Computed values

Hg<sub>4</sub>GeS<sub>6</sub> (Cc, no. 9); r2SCAN+rVV10; d<sub>NN</sub>(Ge–S) 2.19 Å; d<sub>NN</sub>(Hg–S) 2.51 Å
Zr<sub>2</sub>Al intermetallic (I4/mcm, no. 140), uniaxial strain ∥ [100]: +4.5%; WC; density of states within about 0.2 eV of the Fermi energy 1.241 states/eV per atom
ScZr2Rh9 (P4/mmm); r²SCAN; average Bader volume per Sc atom 9.3 Å3; average Bader volume per Zr atom 11.7 Å3; average Bader volume per Rh atom 16.4 Å3
potassium magnesium indium iodide (KMgInI<sub>4</sub>) (P2<sub>1</sub>/m, no. 11); r2SCAN+rVV10; volume 40.8 Å³ per atom
BaAg<sub>2</sub>Sn<sub>2</sub> intermetallic (I4/mmm, no. 139), (100) surface, 9.6 Å thick layer; GGA-PBEsol; density of states within about 0.2 eV of the Fermi energy 0.467 states/eV per atom
Zr<sub>3</sub>NbC<sub>2</sub>N<sub>2</sub> (R-3m, no. 166); MACE-MPA-0 (machine-learned potential) (remark: without LO-TO splitting); highest-frequency Γ mode without LO–TO splitting 574 1/cm
Co<sub>2</sub>NiSn<sub>3</sub> intermetallic (C2/m, no. 12), using the Co<sub>2</sub>NiAl<sub>3</sub> cell parameters; r²SCAN (remark: without LO-TO splitting); highest-frequency Γ mode without LO–TO splitting 371 1/cm
La<sub>5</sub>PtIn<sub>2</sub> intermetallic (Pbam, no. 55); r²SCAN; elastic stiffness constant C<sub>44</sub> 26.3 GPa; elastic stiffness constant C<sub>55</sub> 25.1 GPa; elastic stiffness constant C<sub>66</sub> 14.8 GPa
erbium americium sulfide (Er<sub>3</sub>AmS<sub>6</sub>) (P2<sub>1</sub>/m, no. 11); r²SCAN (remark: 4f levels left out); convex hull distance ΔE<sub>hull</sub> 10 meV/atom; ρ<sub>calc</sub> 6.78 g/cm3; total magnetic moment μ<sub>tot</sub> excluding 4f electrons 6 μB per formula unit
titanium tin sulfide (Ti<sub>2</sub>SnS<sub>6</sub>) (P-3m1, no. 164); r2SCAN+rVV10; m<sub>e</sub>* 0.78 m0
zirconium copper arsenide (Zr<sub>2</sub>CuAs<sub>4</sub>) (P-4m2, no. 115); r²SCAN (remark: without LO-TO splitting); highest-frequency Γ mode without LO–TO splitting 229 1/cm
RaLaCuO<sub>2</sub>(BO<sub>3</sub>) (P4bm, no. 100); r2SCAN+U; Cu-site μ<sub>spin</sub> magnitude (incl. SOC) 0.59 μ_B
Ca8As5S (I-4); r2SCAN+rVV10; compression modulus 50 GPa
gallium sesquisulfide (Imm2, no. 44); r2SCAN+rVV10; theoretical E<sub>g</sub> 1.96 eV [measured: Ga2S3 (Cc): band gap = 3.2 eV]
La<sub>2</sub>ScHfPt<sub>2</sub> intermetallic (Ibam, no. 72); r²SCAN; shear modulus μ 21.2 GPa; Young's modulus of elasticity 58.7 GPa; Poisson's ratio σ 0.39; ρ<sub>calc</sub> 9.80 g/cm3; K 85.6 GPa; universal anisotropy index A^U 1.2
Mn5Co6Ru (Cmmm); r2SCAN + spin-orbit coupling; μ₀H_a 0.090 T; magnetic hardness parameter κ 0.15; BH_max limit 141 kJ/m³; spin magnetization μ₀M 2.06 T
TaPt intermetallic (Pmma, no. 51), (111) surface; r²SCAN; electron work function 4.56 eV
zinc antimonide (ZnSb<sub>2</sub>) (P2<sub>1</sub>/c, no. 14), electrons in the conduction band; r2SCAN + spin-orbit coupling (remark: The undoped crystal's own electrons and holes change the coefficient by 10 μV/K or more up to 10¹⁸ per cm³ at 600 K and up to 10¹⁹ at 900 K, and the second set's often at heavier doping and lower temperature too. Those values hang on the gap, and on giving electrons and holes the same relaxation time. r2SCAN usually makes a gap too narrow. HSE06 gives these bands a gap of 0.80 eV); highest power factor normalised by the relaxation time at 300 K 10 ×10¹⁰ W/(m K² s); highest power factor normalised by the relaxation time at 600 K 27 ×10¹⁰ W/(m K² s); highest power factor normalised by the relaxation time at 900 K 40 ×10¹⁰ W/(m K² s)
TiSOCl6 (P-1); SOGGA11; theoretical E<sub>g</sub> 2.57 eV
strontium hafnium selenide (Sr<sub>2</sub>HfSe<sub>4</sub>) (Pbam, no. 55), temperature: 900, bands: hse06, carriers: electrons, doping: 19; AMSET without the carriers' screening of phonons (r2SCAN's bands fitted to HSE06's, with spin-orbit coupling); AMSET-calculated electron mobility μ<sub>e</sub> at 900 K 3 cm2/V·s; AMSET electron mobility along the second-best axis at 900 K 1 cm2/V·s; POP share of the total electron scattering rate at 900 K (pure crystal) 98 %; inverse electron lifetime due to polar phonons in the impurity-free crystal at 900 K 827.1 per ps; μ<sub>n</sub> from AMSET at 900 K and 10¹⁹ electrons/cm³ 3 cm2/V·s; electrical conductivity σ calculated with AMSET for 10¹⁹ cm⁻³ electron doping at 900 K 5 S/cm
Ba2Cr2Ti4O13 (C2/m); r2SCAN+U; formation energy from the elements -3.15 eV atom⁻¹
CsCdAmTe3 (Cmcm); r2SCAN+rVV10; per-atom electron population of the occupied Cs(5p) states 6.0; occupied Cs 5p band center relative to the Fermi level -8.63 eV; per-atom electron population of the occupied Cd(4d) states 10; occupied Cd 4d band center relative to the Fermi level -8.65 eV; per-atom electron population of the occupied Am(6d) states 2.1; per-atom electron population of the occupied Am(5f) states 6.6
MgCaBaSb2 (Cmc21, No. 36); r2SCAN+rVV10; volume 33.0 Å³ per atom
lanthanum cobalt nickel boride (LaCoNiB<sub>2</sub>) (I-4m2, no. 119); HSE; formation energy from the elements -0.31 eV atom⁻¹